crystal & space group & theory & result \\
\hline
InNbC$_{2}$ & P6$_{3}$mc & PET-OMat-S+D3(BJ) (machine-learned potential) & unit cell volume 122.8 Å³; number of atoms in the cell 8; volume per atom 15.36 Å³ \\
Ta$_{3}$W$_{2}$C$_{5}$ & Immm & PET-MAD-S 1.6 (machine-learned potential) & unit cell volume 215.4 Å³; number of formula units Z 2 \\
O'3-NaNiO$_{2}$ & C2/m & r²SCAN+U, at 300 K with vibrations & unit cell volume (8 atoms) 80.08 Å³; volume per atom 10.01 Å³ \\
BI$_{3}$ & P6$_{3}$/m & PET-OMat-S+D3(BJ) (machine-learned potential) & unit cell volume 303.3 Å³; number of formula units Z 2 \\
AlB2-type MgB$_{2}$ & P6/mmm & GGA-PBE & unit cell volume 28.86 Å³; number of formula units Z 1; volume per atom 9.620 Å³ \\
gamma-InSe & R3m & DFT-LDA & unit cell volume (hexagonal axes, 12 atoms) 338.7 Å³ \\
Ca3SiO & Imma & MS-B86bl & unit cell volume 433.9 Å³; number of atoms in the cell 20 \\
Hf4S6SeTe & P3m1 & r²SCAN+rVV10 & unit cell volume (12 atoms) 283.2 Å³ \\
Zn3CdSSeTe2 & Cm & Stillinger-Weber (force field) & unit cell volume 417.0 Å³; number of formula units Z 2 \\
B1 HfC & - & GGA-PBE & unit cell volume 101.1 Å³; number of formula units Z 4 \\
SnZrICl5 & P1 & GGA-PBEsol & unit cell volume 240.1 Å³; number of atoms in the cell 8; volume per atom 30.01 Å³ \\
K$_{3}$Cu$_{3}$As$_{2}$ & R-3m & r²SCAN & unit cell volume (hexagonal axes) 587.0 Å³; number of atoms in the cell 24 \\
Zr$_{5}$TaIr$_{2}$ & P-4m2 & GGA-PBEsol & unit cell volume (Z = 1) 149.3 Å³ \\
YSc2Rh9 & R-3m & r²SCAN & unit cell volume (hexagonal axes) 589.3 Å³; number of atoms in the cell 36 \\
Ag$_{4}$SnSb & P4mm & SevenNet-l3i5 (machine-learned potential) & unit cell volume (Z = 1) 128.8 Å³ \\
BaSrMgS$_{2}$I$_{2}$ & I4mm & Hartree-Fock & unit cell volume 482.6 Å³; number of atoms in the cell 14 \\
Mg$_{2}$Zr$_{3}$ & P-3m1 & r²SCAN & unit cell volume 116.2 Å³; number of formula units Z 1; volume per atom 23.23 Å³ \\
HoCd3Pb & Cmmm & r²SCAN & unit cell volume (20 atoms) 476.6 Å³; volume per atom 23.83 Å³ \\
Zr$_{3}$AlN & Cmcm & GGA-PBEsol & unit cell volume (20 atoms) 341.5 Å³ \\
NdFe₄B₄ & #86 & r²SCAN & unit cell volume (Z = 2) 195.5 Å³ \\
Na3PdH4 & Pmn21 & r²SCAN & unit cell volume 209.3 Å³; number of formula units Z 2 \\
K$_{5}$AuP$_{2}$ & R-3m & GGA-PBEsol & unit cell volume (hexagonal axes) 704.3 Å³; number of formula units Z 3; volume per atom 29.35 Å³ \\
AgZnVO4 & I-4 & r²SCAN & unit cell volume 210.6 Å³; number of formula units Z 2; volume per atom 15.04 Å³ \\
WMoGe2Si2 & P4mm & PET-OMAD-S (machine-learned potential) & unit cell volume 84.50 Å³; number of atoms in the cell 6; volume per atom 14.08 Å³ \\
Ag$_{3}$BiSe$_{4}$ & I-42m & HSE & unit cell volume (Z = 2) 459.3 Å³ \\
Li$_{2}$P$_{2}$S$_{6}$ & C2/m & r²SCAN+D4 & unit cell volume 410.6 Å³; number of atoms in the cell 20 \\
Pb3ZrSn2O9 & Cmmm & GGA-PBEsol & unit cell volume 413.9 Å³; number of atoms in the cell 30 \\
ZrPd$_{4}$Cd$_{3}$ & Im-3m & r²SCAN & unit cell volume (16 atoms) 276.2 Å³; volume per atom 17.26 Å³ \\
KIrCdH$_{6}$ & R3m & vdW-DF3-opt2 & unit cell volume (hexagonal axes, 27 atoms) 344.5 Å³ \\
Ca$_{2}$Rh$_{2}$Mg & Immm & PET-OMAD-S (machine-learned potential) & unit cell volume (Z = 2) 208.0 Å³ \\
Hf$_{7}$ZrO$_{16}$ & I-4m2 & r²SCAN+rVV10 & unit cell volume 528.5 Å³; number of formula units Z 2; volume per atom 11.01 Å³ \\
TiCuAg & I4mm & GGA-PBEsol & unit cell volume (6 atoms) 88.19 Å³ \\